DFT results

Formula & Symmetry & Functional & Result \\
\hline
Ca-Pd-Ag compound Ca$_4$Pd$_2$Ag$_5$ & P2/m, no. 10 & r2SCAN meta-GGA & volume 22.8 Å³ per atom \\
Ca-Pt-Al compound CaPtAl$_4$ & Pmma, no. 51 & r2SCAN meta-GGA & interband ε2 (3 eV) 22; interband ε2 (5 eV) 5.3 \\
Au$_2$Pb/4H-SiC (000$\bar{1}$) Schottky junction & - & r2SCAN meta-GGA & interface energy 1.17 J/m² \\
strontium copper oxide (Sr$_4$CuO$_5$) & R$\bar{3}$m, no. 166 & r2SCAN meta-GGA & volume 17.4 Å³ per atom \\